DFT results

## monoclinic C3H8NO6PZn [P2_1/c, No. 14]
r2SCAN+rVV10 results
nearest neighbours (H–O): 0.99 Å
nearest neighbours (N–H): 1.03 Å
nearest neighbours (H–C): 1.09 Å
nearest neighbours (C–O): 1.24 Å
nearest neighbours (P–O): 1.52 Å
nearest neighbours (Zn–O): 1.92 Å

## orthorhombic U2O2Cl4F [Cmmm, No. 65]
r2SCAN+U results
nearest neighbours (U–O): 2.06 Å
nearest neighbours (U–F): 2.32 Å
nearest neighbours (U–Cl): 2.71 Å

## tetragonal CrMnNi2 [I4/mmm, No. 139]
r2SCAN meta-GGA results
nearest neighbours (Cr–Ni): 2.55 Å
nearest neighbours (Mn–Ni): 2.55 Å

## orthorhombic La3Ag2Zn2 [Immm, No. 71]
r2SCAN meta-GGA results
nearest neighbours (Zn–Zn): 2.56 Å
nearest neighbours (Ag–Zn): 2.78 Å
nearest neighbours (La–Zn): 3.14 Å